Simulation summary

- VReB4 (P-6m2): MACE-MPA-0 (machine-learned potential) unit cell volume 53.24 Å³, number of atoms in the cell 6
- MgPbSSe (P3m1, No. 156): DFT-PBEsol unit cell volume 367.3 Å³, number of atoms in the cell 12
- PbGe (F-43m, No. 216): DFT-PBE unit cell volume 273.7 Å³, number of formula units Z 4, volume per atom 34.22 Å³
- Zn2Ru3Nb2 (C2/m, No. 12): DFT-r2SCAN volume of the conventional unit cell 212.4 Å³, number of atoms in the cell 14, volume per atom 15.17 Å³
- LiCuO2 (P3m1): DFT-r2SCAN unit-cell volume (16 atoms) 140.0 Å³, volume per atom 8.750 Å³
- WCoP (Pnma, No. 62): DFT-PBE cell volume V (Z = 4) 146.3 Å³, volume per atom 12.19 Å³
- Ca5Y7Cu6Si6 (P-3m1): DFT-PBEsol unit cell volume (24 atoms) 580.6 Å³
- SrS2 (I4/mcm, No. 140): PET-MAD-S 1.6 (machine-learned potential) unit cell volume (Z = 4) 289.2 Å³